DFT results

LDA run on rhombohedral bismuth ferrite (space group #161) finished: cell volume (hexagonal axes) = 347.4 Å³, number of atoms in the cell = 30
rev-vdW-DF2 run on ZrNI (space group R-3m) finished: cell volume (hexagonal axes, Z = 6) = 378.0 Å³, volume per atom = 21.00 Å³